DFT results

## Ga<sub>2</sub>LiPd (space group Fm-3m)
AM05 results
cell volume V: 224.2 Å³
number of formula units Z: 4

## HfTi2PtSe8 (space group P2/m)
rev-vdW-DF2 results
cell volume V: 268.5 Å³
number of atoms in the cell: 12

## BeGeP<sub>2</sub> (space group R3m)
LDA results
cell volume V (hexagonal axes, Z = 3): 203.4 Å³
volume per atom: 16.95 Å³

## SnSi7 (space group Pm)
r²SCAN results
cell volume V (8 atoms): 173.8 Å³

## Mo (space group Im-3m)
rSCAN results
cell volume V: 31.31 Å³
number of atoms in the cell: 2

## NiSn<sub>2</sub> (space group Fm-3m)
PET-OMat-S (machine-learned potential) results
cell volume V (Z = 4): 248.9 Å³

## CGeSiSn (space group P3m1)
PBEsol results
cell volume V: 73.38 Å³
number of atoms in the cell: 4

## IrTi7 (space group P2/m)
PBEsol results
cell volume V (8 atoms): 127.0 Å³

## HfN<sub>3</sub>TiV (space group P-3m1)
r²SCAN results
cell volume V (12 atoms): 119.0 Å³
volume per atom: 9.916 Å³

## ReSeTe (space group F-43m)
r2SCAN+rVV10 results
cell volume V: 1071 Å³
number of formula units Z: 16
volume per atom: 22.31 Å³

## AlB<sub>3</sub>P<sub>2</sub>Sb<sub>2</sub> (space group Cmm2)
LDA results
cell volume V (Z = 2): 261.7 Å³

## Ti3O5 (space group C2/m)
HSE06 results
cell volume V: 355.2 Å³
number of formula units Z: 4

## Al<sub>2</sub>AsP (space group P-4m2)
GFN1-xTB (tight binding) results
cell volume V: 85.79 Å³
number of formula units Z: 1

## MgBe5S2Te4 (space group P3m1)
HSE06 results
cell volume V (12 atoms): 253.7 Å³
volume per atom: 21.14 Å³

## Pb2STe (space group C2)
SevenNet-0 (machine-learned potential) results
cell volume V: 753.6 Å³
number of formula units Z: 6

## Ca<sub>3</sub>Ir<sub>3</sub>La<sub>2</sub>O<sub>14</sub> (space group C2/m)
r²SCAN results
cell volume V: 581.2 Å³
number of atoms in the cell: 44

## Ag<sub>2</sub>SrTe<sub>2</sub> (space group P-3m1)
HSE06 results
cell volume V: 148.1 Å³
number of formula units Z: 1

## Ni5GeSi (space group P4/mmm)
r²SCAN results
cell volume V (7 atoms): 80.29 Å³

## rutile tungsten(IV) oxide (space group P4<sub>2</sub>/mnm)
PBEsol results
cell volume V (Z = 2): 65.90 Å³
volume per atom: 10.98 Å³

## anti-K2NiF4-type Ba<sub>4</sub>OSb<sub>2</sub>
PBE results
cell volume V: 514.5 Å³
number of atoms in the cell: 14

## NaLiSe (space group P42/mmc)
r²SCAN results
cell volume V: 134.0 Å³
number of formula units Z: 2

## Ge2C (space group C2221)
PBEsol results
cell volume V (Z = 8): 340.8 Å³

## AuCu3-type ThSn3 (space group Pm-3m)
r²SCAN results
cell volume V: 107.0 Å³
number of formula units Z: 1

## rocksalt magnesium telluride
PBEsol results
cell volume V: 206.0 Å³
number of formula units Z: 4

## AsBe<sub>15</sub>Ge<sub>16</sub>P<sub>32</sub> (space group P-4)
r²SCAN results
cell volume V (64 atoms): 1134 Å³

## InTe2 (space group P-3m1)
HSE06+D3(BJ) results
cell volume V: 85.03 Å³
number of atoms in the cell: 3

## CsK<sub>2</sub>Pt<sub>2</sub>RbTe<sub>4</sub> (space group C2)
SOGGA11 results
cell volume V (20 atoms): 831.7 Å³

## marcasite-type iron diselenide
PET-OMat-S+D3(BJ) (machine-learned potential) results
cell volume V: 96.28 Å³
number of formula units Z: 2

## Al<sub>2</sub>InLuO<sub>6</sub> (space group R3)
PBEsol results
cell volume V (hexagonal axes, 30 atoms): 305.2 Å³
volume per atom: 10.17 Å³

## Cu<sub>6</sub>PtZn (space group P4/mmm)
r²SCAN results
cell volume V (Z = 1): 97.68 Å³
volume per atom: 12.21 Å³

## FeSiTa (space group Pnma)
r²SCAN results
cell volume V: 163.6 Å³
number of atoms in the cell: 12
volume per atom: 13.63 Å³

## Ba<sub>8</sub>Mn<sub>3</sub>O<sub>24</sub>Os<sub>4</sub>W (space group R-3m)
r2SCAN+U results
cell volume V (hexagonal axes, Z = 3): 1672 Å³